Calculated properties

[DFT-r2SCAN] Hf2CrCN2 [P-3m1]: formation enthalpy = -1.27 eV per atom
[r2SCAN+rVV10] RuPo2 [F-43m]: formation enthalpy = 0.05 eV per atom
[r2SCAN+rVV10] Rb4BaAs2Se [I4/mcm]: formation enthalpy = -0.92 eV per atom
[DFT-r2SCAN] Li3ZnSbO5 [Cm]: formation enthalpy = -1.87 eV per atom
[DFT-r2SCAN] hexagonal In2ZnS4 [P3m1]: formation enthalpy = -0.76 eV per atom
[rev-vdW-DF2] RhCuK2Cl6 [R-3]: formation enthalpy = -1.29 eV per atom
[r2SCAN+rVV10] CrMnRbTe3 [P3m1]: formation enthalpy = -0.70 eV per atom
[DFT-r2SCAN] danburite (CaSi2B2O8): formation enthalpy = -2.99 eV per atom
[DFT-r2SCAN] GaPt2Sb [P-6m2]: formation enthalpy = -0.55 eV per atom
[DFT-PBE] AlGaOs [Fdd2]: formation enthalpy = -0.36 eV per atom
[DFT-r2SCAN] InIrSb [F-43m]: formation enthalpy = -0.27 eV per atom
[r2SCAN+rVV10] GeH2·NH3·H2O [P2_1]: formation enthalpy = -0.43 eV per atom